{"formula": "Mg3ZnTe4", "sg": "I-42m", "xc": "r²SCAN", "volumetric mass density [g/cm^3]": 4.15, "formation energy with respect to competing phases [meV/atom]": 12, "cohesive energy (E_coh) [eV atom⁻¹]": 2.89}
{"formula": "Sr2AgAu4Zn3", "sg": "P-4m2", "xc": "r²SCAN", "volumetric mass density [g/cm^3]": 9.68}
{"formula": "Cu2CdSiS4", "sg": "I-42m", "xc": "r²SCAN", "volumetric mass density [g/cm^3]": 4.31, "formation energy with respect to competing phases [meV/atom]": -16, "cohesive energy (E_coh) [eV atom⁻¹]": 3.80, "expt.": "Cu2CdSiS4 (low-temperature, orthorhombic, Pmn21): density 4.2621 g/cm³ (X-ray density)"}
{"formula": "RaSiN2", "sg": "Cmce, #64", "xc": "r2SCAN+D4", "volumetric mass density [g/cm^3]": 7.32, "formation energy with respect to competing phases [meV/atom]": -149}
{"formula": "an amorphous solid of 12.0% As, 33.0% Ge, 55.0% Se by atoms", "xc": "r2SCAN+rVV10", "remark": "a learned potential made the glass", "specific mass [g/cm^3]": 4.44}
{"formula": "LaPdSn2", "sg": "Cmcm", "xc": "r²SCAN", "volumetric mass density [g/cm^3]": 7.90, "formation energy with respect to competing phases [meV/atom]": -4, "cohesive energy (E_coh) [eV atom⁻¹]": 4.49, "electronic density of states at the Fermi level N(EF) [per eV per atom]": 0.42}
{"formula": "ZnLaSbS", "sg": "R-3m, #166", "xc": "r2SCAN+rVV10", "volumetric mass density [g/cm^3]": 5.59}
{"formula": "GeSi7", "sg": "P63mc, #186", "xc": "r²SCAN", "volumetric mass density [g/cm^3]": 2.73, "formation energy with respect to competing phases [meV/atom]": 17, "cohesive energy (E_coh) [eV atom⁻¹]": 4.55}
{"formula": "InCoMg", "sg": "P42/mmc, #131", "xc": "r²SCAN", "volumetric mass density [g/cm^3]": 5.81, "formation energy with respect to competing phases [meV/atom]": 98, "cohesive energy (E_coh) [eV atom⁻¹]": 2.94, "electronic density of states at the Fermi level N(EF) [per eV per atom]": 0.08}
{"formula": "KIO3", "sg": "R3", "xc": "r²SCAN", "volumetric mass density [g/cm^3]": 4.00, "expt.": "KIO3 (monoclinic): density 3.89 g/cm³ (298 K)"}
{"formula": "In2SbAs", "sg": "P-4m2", "xc": "r²SCAN", "volumetric mass density [g/cm^3]": 5.57, "formation energy with respect to competing phases [meV/atom]": 25, "cohesive energy (E_coh) [eV atom⁻¹]": 2.85, "electronic density of states at the Fermi level N(EF) [per eV per atom]": 0.00}
{"formula": "Zn2Ir2TiScMg2", "sg": "P-4m2, #115", "xc": "r²SCAN", "volumetric mass density [g/cm^3]": 8.626, "avg. NN distance rNN [Å]": 2.703, "length of lattice vector a [Å]": 4.447, "length of lattice vector c [Å]": 6.393, "⟨dNN⟩ (Sc site, 8-fold coordination) [Å]": 2.802}